Computed values

Al1 Na1 O4 V1 [C2/m, No. 12]
functional: the learned potential PET-OMATPES, at its own relaxed structure and not DFT's
MLFF-relaxed volume: 9.53 Å³/atom
formation energy (MLIP relaxation, no DFT): -2.680 eV per atom
MLIP hull distance at the MLIP-optimized geometry: 85 meV per atom